Computed values

With LDA, we obtain for a neutral Pd-on-Pt antisite in FePtPdCu intermetallic (#119) (32-atom supercell) a density of states within about 0.4 eV of the Fermi energy of 0.713 states/eV per atom, a spin polarization ratio near the Fermi energy of -53.52 %, a total magnetization of the cell of 30.54 Bohr magnetons and a max. atomic spin moment m$_s$ of 3.082 Bohr magnetons.
Calculations on substitutional Pt on the Rh site in MgRh$_2$ intermetallic (#227) (site fraction 1/16) with GGA-PBEsol yield a density of states within about 0.4 eV of the Fermi energy of 0.992 states/eV per atom.
Calculations on substitutional Zr on the Hf site in Be$_{17}$Hf$_2$ intermetallic (#166) (site fraction 1/4) with rVV10 yield a density of states within about 0.4 eV of the Fermi energy of 0.159 states/eV per atom.
With GGA-PBEsol, we obtain for a neutral Co vacancy (site 2 of 4) in TaNb2MoCo12 (I4mm) (32-atom cell) a density of states within about 0.4 eV of the Fermi energy of 1.032 states/eV per atom.
Calculations on CrTa$_4$NbSi$_6$ (chromium tantalum niobium silicide) (#10) with r²SCAN yield a density of states within about 0.4 eV of the Fermi energy of 0.512 states/eV per atom, a spin polarization ratio near the Fermi energy of 2.19 %, a polycrystalline shear modulus in the Voigt-Reuss-Hill approximation of 60.43 GPa, a VRH Young's modulus of 158.8 GPa, a max. atomic spin moment m$_s$ of 2.889 Bohr magnetons and a ν$_H$ of 0.314.
With r2SCAN-L, we obtain for a neutral vacancy on the Sn sublattice in La$_{10}$Sn$_3$Sb$_3$ (lanthanum tin antimonide) (#189) (32-atom supercell) a density of states within about 0.4 eV of the Fermi energy of 1.117 states/eV per atom.
With r2SCAN+rVV10, we obtain for RuI$_3$ (ruthenium iodide) (#193) (remark: doubtful: the cell's symmetry or starting geometry may have kept it from a lower structure) a density of states within about 0.4 eV of the Fermi energy of 0.871 states/eV per atom.
Calculations on a neutral vacancy on the Pt sublattice in ScPtPd$_6$ intermetallic (#123) (32-atom supercell) with r²SCAN yield a density of states within about 0.4 eV of the Fermi energy of 1.058 states/eV per atom.
Calculations on MgTi$_3$C (magnesium titanium carbide) (#221) with LDA yield a density of states within about 0.4 eV of the Fermi energy of 0.663 states/eV per atom.
Calculations on V substituting for Fe in Fe3Te8 (R-3) (1 in 9) with r²SCAN yield a density of states within about 0.4 eV of the Fermi energy of 0.466 states/eV per atom, a spin polarization ratio near the Fermi energy of -5.89 %, a total magnetization of the cell of 13.16 Bohr magnetons and a max. atomic spin moment m$_s$ of 2.322 Bohr magnetons.
Calculations on Au substituting for Pd (site 2 of 3) in Ba2Pd4ZnAs3 (P-4m2) (1 in 16) with GGA-PBEsol yield a density of states within about 0.4 eV of the Fermi energy of 0.479 states/eV per atom.
Calculations on Au$_3$SnBiSb (gold tin bismuth antimonide) (#63) with GGA-PBEsol yield a density of states within about 0.4 eV of the Fermi energy of 0.451 states/eV per atom, a polycrystalline shear modulus in the Voigt-Reuss-Hill approximation of 19.22 GPa, a VRH Young's modulus of 53.70 GPa, a maximum phonon frequency at Γ (simulation cell) of 136.3 1/cm, a ν$_H$ of 0.397 and a longitudinal wave velocity of the polycrystalline aggregate of 3.030 km/s.
Calculations on substitutional Sc on the Hf site (8-fold site) in Hf$_5$Ge$_3$ (hafnium germanide) (#193) (site fraction 1/20) with GGA-PBEsol yield a density of states within about 0.4 eV of the Fermi energy of 0.505 states/eV per atom.
With HSE, we obtain for Ga substituting for Si (site 1 of 2) in Ba2NiSi3 (P-62m) (1 in 18) a density of states within about 0.4 eV of the Fermi energy of 0.281 states/eV per atom.
With HSE, we obtain for Ta$_2$MnFeRu$_4$ intermetallic (#139) a density of states within about 0.4 eV of the Fermi energy of 0.260 states/eV per atom, a spin polarization ratio near the Fermi energy of 49.28 %, a maximum phonon frequency at Γ (simulation cell) of 282.8 1/cm and a max. atomic spin moment m$_s$ of 4.150 Bohr magnetons.
Calculations on Cu$_2$I$_3$ (copper iodide) (#9) with HSE yield a density of states within about 0.4 eV of the Fermi energy of 0.715 states/eV per atom.
With HSE, we obtain for Pd$_9$Ag$_2$Sn intermetallic (#123) a density of states within about 0.4 eV of the Fermi energy of 0.570 states/eV per atom.
With r2SCAN+rVV10, we obtain for γ-GeTe (Pnma) (at 2 GPa) a density of states within about 0.4 eV of the Fermi energy of 0.140 states/eV per atom.
With HSEsol, we obtain for a neutral Ga-on-P antisite (next to 3 B) in GaB$_3$N$_2$P$_2$ (#8) (32-atom supercell) a density of states within about 0.4 eV of the Fermi energy of 0.037 states/eV per atom.
Calculations on TaNbWAl intermetallic (#99) (superlattice with 3/3 periodicity) with r²SCAN yield a density of states within about 0.4 eV of the Fermi energy of 0.591 states/eV per atom.